When HoPtSb (F-43m) is calculated with r²SCAN, the electron Frohlich coupling is 0.025, the electron polaron binding is 0.43 meV, the electron polaron mass is 0.047 m_e, the hole Frohlich coupling is 0.056, the hole polaron binding is 0.97 meV and the hole polaron mass is 0.24 m_e.